Computed values

At the DFT (PBE) level, In3P2As [Imm2, no. 44] shows a unit cell volume (12 atoms) of 332.0 Å³ and a volume per atom of 27.66 Å³. At the DFT (PBEsol) level, CrNi4 [I4/m] shows a unit cell volume (Z = 2) of 104.1 Å³. At the DFT (PBEsol) level, NbIrSi [F-43m] shows a unit cell volume of 204.5 Å³ and a number of formula units Z of 4. At the MACE-MPA-0 (machine-learned potential) level, WMnFeGa [P-43m, no. 215] shows a unit cell volume (16 atoms) of 208.6 Å³ and a volume per atom of 13.04 Å³. According to DFT (r2SCAN), Ti4Ta2C5 [C2/m] has a unit cell volume of 251.9 Å³ and a number of formula units Z of 2. According to hybrid DFT (HSE06), LaAu5 [F-43m, no. 216] has a unit cell volume (Z = 4) of 489.4 Å³ and a volume per atom of 20.39 Å³. According to DFT (r2SCAN), Cd3ZnS4 [P-43m, no. 215] has a unit cell volume (8 atoms) of 189.8 Å³. At the DFT (r2SCAN) level, indium antimonate (InSbO4) [P21/c, no. 14] shows a unit cell volume (12 atoms) of 146.6 Å³. According to DFT (PBEsol), Rh2AuZn3 [Cmmm, no. 65] has a unit cell volume (Z = 2) of 164.9 Å³ and a volume per atom of 13.74 Å³. According to vdW-DF2, CaMg2Co [Cmcm, no. 63] has a unit cell volume (Z = 4) of 353.1 Å³. At the DFT (PBEsol) level, CdMg3O4 [Amm2, no. 38] shows a unit cell volume (16 atoms) of 216.2 Å³. At the DFT (r2SCAN) level, NaPd2O4 [R-3m, no. 166] shows a unit cell volume (hexagonal axes) of 236.0 Å³ and a number of atoms in the cell of 21. At the PET-OMAD-S (machine-learned potential) level, AuSn8Sb [C222, no. 21] shows a unit cell volume (Z = 2) of 531.8 Å³ and a volume per atom of 26.59 Å³. According to DFT (PBEsol), double perovskite Sr2YSbO6 has a unit cell volume of 278.3 Å³ and a number of formula units Z of 2. At the r2SCANh level, Zn4Be12PoSe15 [Cm, no. 8] shows a unit cell volume of 1211 Å³ and a number of formula units Z of 2. At the hybrid DFT (HSE06) level, MnFeAl2 [P4/mmm, no. 123] (remark: doubtful: it relaxed to a cell whose proportions differ from the given one's by over 8%) shows a unit cell volume (4 atoms) of 57.55 Å³ and a volume per atom of 14.39 Å³. At the DFT (PBEsol) level, TiB4 [Immm, no. 71] shows a unit cell volume (10 atoms) of 84.31 Å³. According to hybrid DFT (HSE06), BaZnAsF [P4/nmm, no. 129] has a unit cell volume of 173.1 Å³, a number of formula units Z of 2 and a volume per atom of 21.64 Å³. According to DFT (r2SCAN), MoRu4Ga3 [I4/mmm, no. 139] has a unit cell volume of 220.5 Å³ and a number of atoms in the cell of 16. According to PET-OMat-S (machine-learned potential), SrCd3Se4 [Pm-3m, no. 221] has a unit cell volume of 207.0 Å³, a number of atoms in the cell of 8 and a volume per atom of 25.87 Å³. According to PET-MAD-S 1.6+D3(BJ) (machine-learned potential), Sn9Ge3Si8 [C2, no. 5] has a unit cell volume of 1062 Å³ and a number of atoms in the cell of 40. According to PBE+U, Na5Mn2Ni5O12 [C2] has a unit cell volume (Z = 2) of 488.2 Å³. At the PET-OMAD-S (machine-learned potential) level, anatase titanium dioxide [I41/amd, no. 141] shows a unit cell volume of 135.5 Å³, a number of atoms in the cell of 12 and a volume per atom of 11.29 Å³. At the vdW-DF-cx level, SmSI [R-3m, no. 166] shows a unit cell volume (hexagonal axes) of 579.1 Å³, a number of formula units Z of 6 and a volume per atom of 32.17 Å³.